According to r2SCAN+rVV10, Bi$_{5}$O$_{7}$Br in Cmce has an electron effective mass of 0.98 mₑ.

At the TPSS level, LiYSe$_{2}$ in R3m shows an electron effective mass of 0.64 mₑ.

According to r2SCAN, Na2AgAlAs2 in Ibam, No. 72 has an electron effective mass of 0.14 mₑ.

According to PBEsol, Fr2LuAgI6 in Fm-3m has an electron effective mass of 0.21 mₑ.

At the r2SCAN+U level, beta-manganese(IV) oxide in P4$_{2}$/mnm shows an electron effective mass of 0.40 mₑ.

At the HSE06 level, Na2TeBr4I2 in I4/m (remark: doubtful) shows an electron effective mass of 0.25 mₑ.

According to mTASK, CaBSbO5 in P3121 has an electron effective mass of 0.68 mₑ.

At the r2SCAN+U level, Fe$_{2}$GaO$_{4}$ in C2/c shows an electron effective mass of 10.00 mₑ.